{"formula": "amorphous Al0.5Si0.5O0.39N0.91 on GaN", "xc": "r²SCAN with hybrid band edges", "remark": "a learned potential made the glass", "ΔEv (barrier for holes) [eV]": -0.49}
{"formula": "C16H10CdN6S2", "sg": "P-1", "xc": "r²SCAN+rVV10", "first-neighbor distance r(C–H) [Å]": 1.08, "first-neighbor distance r(C–N) [Å]": 1.17, "nearest-neighbour N–N distance [Å]": 1.33, "nearest-neighbour C–C distance [Å]": 1.38, "first-neighbor distance r(C–S) [Å]": 1.64, "first-neighbor distance r(Cd–N) [Å]": 2.29}
{"formula": "Sc2Pt2Ga", "sg": "Immm", "xc": "r2SCAN meta-GGA", "real part of the relative permittivity at 633 nm": 2.0, "imaginary dielectric function ε2(633 nm)": 12}
{"formula": "K2BiPuO6", "sg": "Fm-3m", "xc": "r²SCAN shifted to the HSE06 gap", "n(0)": 2.60, "electronic contribution to the dielectric constant": 6.75, "refractive index n (λ = 589 nm)": 3.09, "photon energy at which the direct absorption coefficient reaches 1 μm⁻¹ [eV]": 2.22, "theoretical absorption threshold measured from the band-gap energy [eV]": 0.29, "photon energy at which the direct absorption coefficient reaches 10 μm⁻¹ [eV]": 2.71}
{"formula": "NiSc2O5", "sg": "P42/mbc", "xc": "r²SCAN+U", "magnetic moment per atom [μB/atom]": 0.0}
{"formula": "Gd3NbO7", "sg": "C2221", "case": "(110) slab, outermost layer O, subsurface O, O and O, from the bulk band edges", "xc": "HSE06 hybrid DFT", "E_vac − E_VBM [eV]": 7.5}
{"formula": "Rb2NaRh3F12", "sg": "R-3m", "xc": "r²SCAN shifted to the HSE06 gap", "n(0)": 1.64, "electronic contribution to the dielectric constant": 2.71, "refractive index n (λ = 589 nm)": 1.69, "double refraction at long wavelengths": 0.057, "birefringence (λ = 589 nm)": 0.086, "Abbe coefficient": 20}
{"formula": "LaPS", "sg": "Pnma", "case": "(101) slab, outermost layer La, subsurface LaS, from the bulk band edges", "xc": "HSE06 hybrid DFT", "surface electron affinity (EA) [eV]": 3.1}
{"formula": "SiGe channel with an a-Hf0.7Al0.3O1.59N0.18 dielectric", "xc": "dielectric-dependent PBE0", "remark": "a learned potential made the glass; this method failed its lab check", "theoretical insulator band gap [eV]": 5.465}
{"formula": "Ba4TiAs4", "sg": "P42/nmc", "xc": "r²SCAN+rVV10", "main component Vzz of the EFG tensor at Ba [×10²¹ V/m²]": 4.08, "EFG asymmetry parameter η at the Ba site": 0.57, "absolute value of the nuclear quadrupole coupling constant of barium [MHz]": 23.3, "highest NQR transition frequency for Ba [MHz]": 12.3, "main component Vzz of the EFG tensor at Ti [×10²¹ V/m²]": 1.06, "EFG asymmetry parameter η at the Ti site": 0.00}
{"formula": "La3AgSnSe7", "sg": "P63", "xc": "r²SCAN+rVV10", "elastic stiffness constant C11 [GPa]": 93.3, "elastic stiffness constant C12 [GPa]": 30.9, "elastic stiffness constant C13 [GPa]": 42.4, "elastic stiffness constant C33 [GPa]": 81.8, "elastic stiffness constant C44 [GPa]": 29.5}
{"formula": "K4LiNp3O12", "sg": "Im-3m", "xc": "r2SCAN meta-GGA", "magnetic moment per atom [μB/atom]": 0.0}